monoclinic zirconium tritelluride (001) on top of hexagonal aluminum diboride (0001) | r2SCAN+rVV10 | work of separation 0.425 J/m² | shortest distance across 3.37 Å | contact potential -1.26 eV